Computed values

r²SCAN run on Ca2Au3Bi (Pmm2, #25) finished: partial DOS of Ca 3d states at E_F per eV and Ca atom = 0.31, partial DOS of Au 5d states at E_F per eV and Au atom = 0.049, partial DOS of Bi 6s states at E_F per eV and Bi atom = 0.026, partial DOS of Bi 6p states at E_F per eV and Bi atom = 0.45
r²SCAN run on MoPd2Au (R3m, #160) finished: partial DOS of Mo 4d states at E_F per eV and Mo atom = 1.36, partial DOS of Pd 4d states at E_F per eV and Pd atom = 0.63, partial DOS of Au 5d states at E_F per eV and Au atom = 0.12
r²SCAN run on GdAl2Si2 (P-3m1) finished: partial DOS of Gd 5d states at E_F per eV and Gd atom = 0.78, partial DOS of Gd 4f states at E_F per eV and Gd atom = 0.057, partial DOS of Al 3p states at E_F per eV and Al atom = 0.14, partial DOS of Si 3p states at E_F per eV and Si atom = 0.11
r²SCAN run on CaRh2Al10 (Cmcm, #63) finished: partial DOS of Ca 3d states at E_F per eV and Ca atom = 0.15, partial DOS of Rh 4d states at E_F per eV and Rh atom = 0.15, partial DOS of Al 3p states at E_F per eV and Al atom = 0.11
r2SCAN+rVV10 run on InSnSb (P63mc, #186) finished: partial DOS of In 5s states at E_F per eV and In atom = 0.075, partial DOS of In 5p states at E_F per eV and In atom = 0.33, partial DOS of Sn 5s states at E_F per eV and Sn atom = 0.067, partial DOS of Sn 5p states at E_F per eV and Sn atom = 0.32, partial DOS of Sb 5s states at E_F per eV and Sb atom = 0.061, partial DOS of Sb 5p states at E_F per eV and Sb atom = 0.19
r²SCAN run on Ba3Rh2In (P21/c, #14) finished: partial DOS of Ba 5d states at E_F per eV and Ba atom = 0.38, partial DOS of Rh 4d states at E_F per eV and Rh atom = 0.22, partial DOS of In 5s states at E_F per eV and In atom = 0.028, partial DOS of In 5p states at E_F per eV and In atom = 0.61
r²SCAN run on Ta2WMo6 (C2/m, #12) finished: partial DOS of Ta 5d states at E_F per eV and Ta atom = 0.42, partial DOS of W 5d states at E_F per eV and W atom = 0.30, partial DOS of Mo 4d states at E_F per eV and Mo atom = 0.38
r²SCAN run on Y3Pt4Ga7 (C2/m, #12) finished: partial DOS of Y 4d states at E_F per eV and Y atom = 0.62, partial DOS of Pt 5d states at E_F per eV and Pt atom = 0.23, partial DOS of Ga 4s states at E_F per eV and Ga atom = 0.046, partial DOS of Ga 4p states at E_F per eV and Ga atom = 0.36
r2SCAN+rVV10 run on RbTlNpTe3 (P21/m) finished: partial DOS of Tl 6s states at E_F per eV and Tl atom = 0.12, partial DOS of Tl 6p states at E_F per eV and Tl atom = 0.052, partial DOS of Np 6d states at E_F per eV and Np atom = 0.088, partial DOS of Np 5f states at E_F per eV and Np atom = 0.56, partial DOS of Te 5s states at E_F per eV and Te atom = 0.002, partial DOS of Te 5p states at E_F per eV and Te atom = 0.22
r²SCAN run on Li4Si2H (Cmmm) finished: partial DOS of Si 3p states at E_F per eV and Si atom = 0.22, partial DOS of H 1s states at E_F per eV and H atom = 0.024
r²SCAN run on Pd6Ge2P (P-62m, #189) finished: partial DOS of Pd 4d states at E_F per eV and Pd atom = 0.11, partial DOS of Ge 4s states at E_F per eV and Ge atom = 0.055, partial DOS of Ge 4p states at E_F per eV and Ge atom = 0.21, partial DOS of P 3p states at E_F per eV and P atom = 0.19
r²SCAN run on YPd4CuGa2 (R-3m, #166) finished: partial DOS of Y 4d states at E_F per eV and Y atom = 0.62, partial DOS of Pd 4d states at E_F per eV and Pd atom = 0.24, partial DOS of Cu 3d states at E_F per eV and Cu atom = 0.19, partial DOS of Ga 4s states at E_F per eV and Ga atom = 0.070, partial DOS of Ga 4p states at E_F per eV and Ga atom = 0.51
r2SCAN+rVV10 run on PdVSe4 (C2/m, #12) finished: partial DOS of Pd 4d states at E_F per eV and Pd atom = 0.12, partial DOS of V 3d states at E_F per eV and V atom = 0.79, partial DOS of Se 4p states at E_F per eV and Se atom = 0.29
r²SCAN run on YZr3Al8 (P3m1, #156) finished: partial DOS of Y 4d states at E_F per eV and Y atom = 0.65, partial DOS of Zr 4d states at E_F per eV and Zr atom = 1.01, partial DOS of Al 3p states at E_F per eV and Al atom = 0.084
r²SCAN run on ThAuSi (P-6m2) finished: partial DOS of Th 6d states at E_F per eV and Th atom = 1.52, partial DOS of Th 5f states at E_F per eV and Th atom = 0.24, partial DOS of Au 5d states at E_F per eV and Au atom = 0.13, partial DOS of Si 3p states at E_F per eV and Si atom = 0.15
r2SCAN+rVV10 run on Rb2Tl2Br5 (Ima2) finished: partial DOS of Tl 6s states at E_F per eV and Tl atom = 0.20, partial DOS of Tl 6p states at E_F per eV and Tl atom = 0.034, partial DOS of Br 4p states at E_F per eV and Br atom = 0.11
r2SCAN+rVV10 run on BaLa4S6 (Cmcm, #63) finished: partial DOS of Ba 5d states at E_F per eV and Ba atom = 0.075, partial DOS of La 5d states at E_F per eV and La atom = 0.64, partial DOS of La 4f states at E_F per eV and La atom = 0.12, partial DOS of S 3p states at E_F per eV and S atom = 0.053
r²SCAN run on CaPd5Ge2 (Immm, #71) finished: partial DOS of Ca 3d states at E_F per eV and Ca atom = 0.29, partial DOS of Pd 4d states at E_F per eV and Pd atom = 0.27, partial DOS of Ge 4s states at E_F per eV and Ge atom = 0.044, partial DOS of Ge 4p states at E_F per eV and Ge atom = 0.50
r²SCAN run on Mn6Rh5Pt (Cmmm) finished: partial DOS of Mn 3d states at E_F per eV and Mn atom = 0.25, partial DOS of Rh 4d states at E_F per eV and Rh atom = 0.62, partial DOS of Pt 5d states at E_F per eV and Pt atom = 0.25
r²SCAN run on YMg2GaGe2 (Pmc21, #26) finished: partial DOS of Y 4d states at E_F per eV and Y atom = 0.83, partial DOS of Ga 4s states at E_F per eV and Ga atom = 0.10, partial DOS of Ga 4p states at E_F per eV and Ga atom = 0.33, partial DOS of Ge 4s states at E_F per eV and Ge atom = 0.035, partial DOS of Ge 4p states at E_F per eV and Ge atom = 0.27
r²SCAN run on CoFeRhS4 (P4122, #91) finished: partial DOS of Co 3d states at E_F per eV and Co atom = 0.19, partial DOS of Fe 3d states at E_F per eV and Fe atom = 0.20, partial DOS of Rh 4d states at E_F per eV and Rh atom = 0.086, partial DOS of S 3p states at E_F per eV and S atom = 0.066
r²SCAN run on chromium diphosphide (C2/m, #12) finished: partial DOS of Cr 3d states at E_F per eV and Cr atom = 0.43, partial DOS of P 3p states at E_F per eV and P atom = 0.062
r2SCAN+rVV10 run on Ca6AlSb2 (P-62m, #189) finished: partial DOS of Ca 3d states at E_F per eV and Ca atom = 0.34, partial DOS of Al 3p states at E_F per eV and Al atom = 0.12, partial DOS of Sb 5s states at E_F per eV and Sb atom = 0.004, partial DOS of Sb 5p states at E_F per eV and Sb atom = 0.047
r²SCAN run on Sr2PtGa (P21/m) finished: partial DOS of Sr 4d states at E_F per eV and Sr atom = 0.39, partial DOS of Pt 5d states at E_F per eV and Pt atom = 0.22, partial DOS of Ga 4s states at E_F per eV and Ga atom = 0.031, partial DOS of Ga 4p states at E_F per eV and Ga atom = 0.72
r²SCAN run on Mg5AuZn2 (I4/mcm, #140) finished: partial DOS of Au 5d states at E_F per eV and Au atom = 0.026, partial DOS of Zn 3d states at E_F per eV and Zn atom = 0.003
r²SCAN run on YPdAg2 (I4/mmm, #139) finished: partial DOS of Y 4d states at E_F per eV and Y atom = 0.45, partial DOS of Pd 4d states at E_F per eV and Pd atom = 0.089, partial DOS of Ag 4d states at E_F per eV and Ag atom = 0.046
r²SCAN run on MnRh4Al5 (P4/mmm) finished: partial DOS of Mn 3d states at E_F per eV and Mn atom = 0.52, partial DOS of Rh 4d states at E_F per eV and Rh atom = 0.25, partial DOS of Al 3p states at E_F per eV and Al atom = 0.12
r2SCAN+rVV10 run on C12H16AuS8 (P1, #1) finished: partial DOS of Au 5d states at E_F per eV and Au atom = 0.093, partial DOS of C 2p states at E_F per eV and C atom = 0.12, partial DOS of H 1s states at E_F per eV and H atom = 0.002, partial DOS of S 3p states at E_F per eV and S atom = 0.38
r²SCAN run on MoNiIr2 (I4/mmm, #139) finished: partial DOS of Mo 4d states at E_F per eV and Mo atom = 0.50, partial DOS of Ni 3d states at E_F per eV and Ni atom = 1.15, partial DOS of Ir 5d states at E_F per eV and Ir atom = 0.76
r²SCAN run on Ta3Mo5 (Immm, #71) finished: partial DOS of Ta 5d states at E_F per eV and Ta atom = 0.29, partial DOS of Mo 4d states at E_F per eV and Mo atom = 0.39
r2SCAN+rVV10 run on Nb2NiTe2Se4 (C2/m, #12) finished: partial DOS of Ni 3d states at E_F per eV and Ni atom = 0.25, partial DOS of Nb 4d states at E_F per eV and Nb atom = 0.49, partial DOS of Te 5s states at E_F per eV and Te atom = 0.003, partial DOS of Te 5p states at E_F per eV and Te atom = 0.14, partial DOS of Se 4p states at E_F per eV and Se atom = 0.14
r²SCAN run on Ba2LaPd4Sn3 (P-4m2, #115) finished: partial DOS of Ba 5d states at E_F per eV and Ba atom = 0.56, partial DOS of La 5d states at E_F per eV and La atom = 0.64, partial DOS of La 4f states at E_F per eV and La atom = 0.077, partial DOS of Pd 4d states at E_F per eV and Pd atom = 0.22, partial DOS of Sn 5s states at E_F per eV and Sn atom = 0.037, partial DOS of Sn 5p states at E_F per eV and Sn atom = 0.67